| formula | space group | method | remark | net magnetic moment per formula unit [μB] |
|---|---|---|---|---|
| cubic Co$_{7}$Ge | Fm$\bar{3}$m | DFT-r2SCAN | - | 11.89 |
| rhombohedral Y$_{6}$Hf$_{5}$N$_{9}$ | R3m | DFT-r2SCAN | the magnetic order is undecided | 0.04 |
| rhombohedral NiBO$_{3}$ | R$\bar{3}$c | r2SCAN+U | - | 1.0 |
| CaMnSi2O6 | R-3 | DFT-PBEsol | another spin order may be lower | 5.0 |
| rhombohedral CoFe | R$\bar{3}$m | DFT-PBE | - | 4.05 |
| cubic Ba$_{2}$ErRuO$_{6}$ | Fm$\bar{3}$m | DFT-r2SCAN | 4f moments left out | 0.00 |
| monoclinic Ca$_{9}$Si$_{4}$O$_{16}$(O$_{2}$) | P2$_{1}$/c | DFT-HSE06 | - | 0.00 |
| hexagonal MnPtSi | P$\bar{6}$2m | DFT-r2SCAN | - | 0.00 |
| Sr11Mg24Sb24 | R-3 | DFT-r2SCAN | - | 0.00 |
| LuCo3B2 | P6/mmm | LAK | in its own antiferromagnetic order | 0.00 |
| tetragonal LaPaO$_{4}$ | I4$_{1}$/a | DFT-HSE06 | - | 0.00 |
| NaMnOF3 | P21 | DFT-r2SCAN | another spin order may be lower | 3.0 |
| CrN | Immm | DFT-r2SCAN | - | 0.00 |
| rhombohedral Cd$_{3}$S$_{2}$Br$_{2}$ | R$\bar{3}$m | HSE06+D3 | - | 0.00 |
| Co5Os11 | P4/mmm | DFT-r2SCAN | the magnetic order is undecided | 0.00 |
| cubic nickel orthosilicate (Ni$_{2}$SiO$_{4}$) | Fd$\bar{3}$m | LMBJ | other calculations of this phase find no net moment | 4.00 |
| scheelite-type YVO4 | I41/a | r2SCAN+rVV10 | - | 0.00 |
| PtTe | R-3m | rev-vdW-DF2 | - | 0.00 |
| cubic Li$_{2}$Ca | Fm$\bar{3}$m | DFT-r2SCAN | - | 0.00 |
| trigonal TaCrN$_{2}$ | P3m1 | DFT (LDA) | another spin order may be lower | 1.29 |
| monoclinic La$_{2}$CuMnO$_{6}$ | P2$_{1}$/c | DFT-r2SCAN | - | 4.0 |
| orthorhombic SrCaTi$_{2}$O$_{6}$ | Pmc2$_{1}$ | DFT-HSE06 | - | 0.00 |
| orthorhombic Mo$_{2}$Co$_{5}$Ir | Amm2 | MS-PBEl | other calculations of this phase find no net moment | 3.07 |
| orthorhombic CaV$_{4}$O$_{10}$ | Pmm2 | DFT-r2SCAN | - | 0.00 |
| rhombohedral CsBiS$_{2}$ | R$\bar{3}$m | DFT-PBE | - | 0.00 |
| tetragonal Mn$_{3}$Pd$_{12}$Cd | P4/mmm | DFT-r2SCAN | the magnetic order is undecided | 0.00 |
| tetragonal vanadium dioxide (VO$_{2}$) | I4/m | PBE+D2 | other calculations of this phase find no net moment | 1.00 |
| cubic NaSr$_{2}$ReH$_{6}$ | Fm$\bar{3}$m | DFT-r2SCAN | - | 0.00 |
| tetragonal Ag$_{2}$NiSnS$_{4}$ | I$\bar{4}$ | DFT-PBEsol | - | 0.00 |
| monoclinic CaAu$_{3}$BiF$_{2}$ | Pm | DFT-r2SCAN | - | 0.00 |
| BaCN2 | Pnnm | DFT-r2SCAN | - | 0.00 |
| tetragonal CsHgCl$_{3}$ | I4/mcm | r2SCAN+rVV10 | - | 0.00 |